Simulation summary

Mo1 Pt1 Ru1 Ta1 (space group Pmmm, no. 47) was studied in GGA-PBEsol, where its cell volume equals 60.35 Å³ and its number of formula units Z equals 1.

Within SevenNet-0 (machine-learned potential), Al2 In3 P2 Sb3 (space group R3m, no. 160) is found to have a cell volume (hexagonal axes) of 896.4 Å³ and a number of atoms in the cell of 30.

Cu1 Ir3 (space group P4/mmm, no. 123) was studied in vdW-DF-C09, where its cell volume equals 54.15 Å³ and its number of formula units Z equals 1.

Ge1 Rh2 V1 (space group Pmmn, no. 59) was studied in r²SCAN, where its cell volume equals 109.5 Å³ and its number of formula units Z equals 2.